Calculated properties

Calculations on Zn<sub>2</sub>SiSe<sub>4</sub> (I-4, No. 82) (temperature: 300) with r2SCAN+rVV10 yield a lattice thermal conductivity along c at 300 K by the Boltzmann equation in r2SCAN of 6.32 W/(m K).